According to r2SCAN meta-GGA, AuPdTi₄ [P4/mmm] has a conventional cell volume of 98.88 Å³ and a number of formula units Z of 1. At the r2SCAN meta-GGA level, zircon-type YAsO₄ [I4₁/amd] shows a conventional cell volume of 314.4 Å³ and a number of formula units Z of 4. According to LDA+U, SnMnO₄ [Cmmm] has a conventional cell volume of 127.1 Å³ and a number of formula units Z of 2. At the PET-OMAD-S (machine-learned potential) level, Ge3SiO8 [Cmmm] shows a conventional cell volume of 216.2 Å³ and a number of formula units Z of 2. At the MS-PBEl level, CoRuNb₂ [P4/mmm] shows a conventional cell volume of 59.24 Å³ and a number of atoms in the cell of 4. According to DFT (PBEsol), Na₂KRbS₂ [P4mm] has a conventional cell volume of 157.9 Å³ and a number of formula units Z of 1. According to HSE06 hybrid DFT, CdHg4SeTe4 [Imm2] has a conventional cell volume of 680.4 Å³ and a number of formula units Z of 2. According to r2SCAN meta-GGA, Mg5Al2 [C2/m] has a conventional cell volume of 286.2 Å³, a number of atoms in the cell of 14 and a volume per atom of 20.44 Å³. According to PET-OMat-S (machine-learned potential), VNbZr₂N₄ [Pmm2] has a conventional cell volume of 88.34 Å³ and a number of atoms in the cell of 8. At the DFT-LDA level, CuSnO2 [P4mm] shows a conventional cell volume of 58.32 Å³ and a number of formula units Z of 1. According to DFT-LDA, Al₃Rh₂Pd [P-3m1] has a conventional cell volume (6 atoms) of 78.99 Å³ and a volume per atom of 13.17 Å³. At the r2SCAN meta-GGA level, Al₂Fe₇Si₄ [P6/mmm] shows a conventional cell volume (Z = 1) of 161.6 Å³. At the r2SCAN+rVV10 level, Be₃Zn₁₀Te₁₃ [R3] shows a conventional cell volume (hexagonal axes) of 2087 Å³, a number of atoms in the cell of 78 and a volume per atom of 26.76 Å³. At the r2SCAN meta-GGA level, CdSO₄ [I-42m] shows a conventional cell volume (Z = 2) of 142.9 Å³. According to DFT (PBEsol), Ti3Mo3CN2 [P31m] has a conventional cell volume (Z = 1) of 108.5 Å³. At the EAM (force field) level, Cu₃Pt [Cmmm] (remark: doubtful: it relaxed to a cell whose proportions differ from the given one's by over 8%) shows a conventional cell volume of 94.60 Å³ and a number of formula units Z of 2.